Computed values

tetragonal Ba5In4Se3 [I4/mmm], (001) slab by DFT (r2SCAN) => E_surf 0.3 J m-2
monoclinic Ga7SbSe20 [Cm], (20-1) slab by r2SCAN+rVV10 (remark: perhaps lowered by a distortion) => E_surf 0.2 J m-2
rhombohedral Sc4Zn2InGa [R-3m], (10-11) slab, terminated by half a layer of In, with Sc beneath by DFT (r2SCAN) => E_surf 1.5 J m-2
Cu8As [I4/mmm], (310) surface by DFT (r2SCAN) => E_surf 1.3 J m-2
Ti3Ta2B6 [Cmmm], (101) surface by DFT (r2SCAN) => E_surf 3.3 J m-2
tetragonal Rb2CdF4 [I4/mmm], (001) slab, thickness t = 6.9 Å by DFT-PBEsol => E_surf 0.2 J m-2
tetragonal AgGaGeSe4 [I-4], (100) slab by r2SCAN+rVV10 => E_surf 0.7 J m-2
orthorhombic Mn2ScO4 [Imma], (101) slab by DFT (r2SCAN) (remark: perhaps lowered by a distortion) => E_surf 1.1 J m-2
monoclinic CuMg2InSe4 [Cm], (11-1) slab by r2SCAN+rVV10 => E_surf 0.5 J m-2
full-Heusler Co2FeGe, (110) slab, Co2FeGe-terminated, with Co2FeGe beneath by DFT (r2SCAN) => E_surf 2.0 J m-2
tetragonal LaZn2Al2 [I4/mmm], (112) slab, Zn-terminated, with LaAl2 beneath by DFT (r2SCAN) => E_surf 1.2 J m-2
fcc lanthanum metal [Fm-3m], (100) slab, La-terminated, with La beneath by DFT (r2SCAN) => E_surf 0.7 J m-2
monoclinic LiTi3O6 [C2/m], (10-1) slab by DFT (r2SCAN) => E_surf 0.9 J m-2
monoclinic Sc5S2 [C2/c], (001) slab, thickness t = 9.3 Å by MACE-MPA-0 (machine-learned potential) => E_surf 1.1 J m-2
monoclinic C9H10AgNO2 [P2_1], (001) slab, H-terminated, with H (out of CH), C (out of CH), H, C, C and CH beneath by r2SCAN+rVV10 => E_surf 0.1 J m-2
LiCdInSe3 [Cm], (010) surface, 4.2 Å film by DFT-PBEsol => E_surf 0.3 J m-2
orthorhombic K2InSb [Cmcm], (112) slab by DFT (r2SCAN) (remark: perhaps lowered by a distortion) => E_surf 0.1 J m-2
monoclinic rubidium dihydrogen phosphite (RbH2PO3) [P2_1/c], (100) slab, H-terminated, with P, O, RbO and O beneath by DFT (r2SCAN) => E_surf 0.2 J m-2
orthorhombic Ba7HfTa8O16N8 [Pmm2], (001) slab by DFT (r2SCAN) => E_surf 0.9 J m-2
Th2Zn17-type Sm2Fe15Al2 [R-3m], (11-20) slab by DFT (r2SCAN) => E_surf 1.9 J m-2
orthorhombic MgVO3 [Cmcm], (010) slab, thickness t = 10.1 Å by DFT (LDA) (remark: doubtful: it includes the strain energy of another functional's geometry) => E_surf 0.9 J m-2
orthorhombic Y3Zn9Al2 [Immm], (123) slab, terminated by 2 Zn, with Zn beneath by DFT (r2SCAN) => E_surf 1.2 J m-2
tetragonal BaCr2As2 [I4/mmm], (101) slab, As-terminated, with Cr beneath by DFT (r2SCAN) => E_surf 0.9 J m-2
orthorhombic Ca3Ga4O9 [Cmm2], (131) slab by DFT (r2SCAN) (remark: may be polar) => E_surf 1.2 J m-2
monoclinic SrCF [C2/m], (010) slab, thickness t = 6.1 Å by SevenNet-0 (machine-learned potential) => E_surf 0.5 J m-2
cubic Y12Ni6Tl [Im-3], (110) slab by DFT (r2SCAN) => E_surf 1.2 J m-2
hexagonal CaAl2P2 [P6_3/mmc], (10-10) slab by DFT (r2SCAN) => E_surf 0.9 J m-2
orthorhombic TmPdGa2 [Cmcm], (010) slab, Tm-terminated, with 2 Ga beneath by DFT (r2SCAN) => E_surf 1.3 J m-2
Re8OsSiAs20 [C2/m], (100) surface by r2SCAN+rVV10 => E_surf 1.0 J m-2
hexagonal close-packed aluminium, (10-11) slab, thickness t = 10.9 Å by r2SCAN+D3(BJ)-ATM => E_surf 1.2 J m-2; vs expt.: Al (Fm-3m): mean surface energy = 1.08 J/m² (solid at melting point)
tetragonal Cd2SnGeP4 [I-4], (100) slab by DFT (r2SCAN) => E_surf 0.8 J m-2
rock-salt strontium monoselenide [Fm-3m], (110) slab, SrSe-terminated, with SrSe beneath by r2SCAN+rVV10 => E_surf 0.9 J m-2